DFT results

formula	symmetry	theory	static powder d_eff [pm/V]	largest zero-frequency second-harmonic coefficient d for co-polarized fields [pm/V]
KSbS2	Cc	r2SCAN, static, by perturbation theory	17.13	39.46